Simulation summary

Calculations on HfW2 on 4H-SiC(000-1) with r2SCAN with HSE06 band edges (remark: this method failed its lab check) yield an n-type SBH of 1.51 eV and a p-type SBH of 1.63 eV.
With r2SCAN+rVV10 with HSE06 band edges, we obtain for P4/mmm TiAl(110) on F-43m ZnS(110) (remark: this method failed a lab check: a barrier's change between two metals on one substrate) an n-type SBH of 1.14 eV and a p-type SBH of 2.26 eV.
Calculations on a pyrite CoS2(100)/orthorhombic AlInN2(100) [wurtzite (11-20)] stack with r2SCAN+rVV10 with HSE06 band edges (remark: this method failed a lab check: a barrier's change between two metals on one substrate) yield an n-type SBH of 0.27 eV and a p-type SBH of 2.24 eV.
Calculations on chlorine interstitial at the NiGe(001)/Ge(001) interface (1.03 x 10^14 cm^-2) with HSE06 (remark: another sort of site lies lower; the Fermi level reaches a band edge; an idealized interface; the same calculation in r2SCAN failed its lab check) yield an n-type SBH of 0.75 eV and a hole Schottky barrier height of -0.01 eV.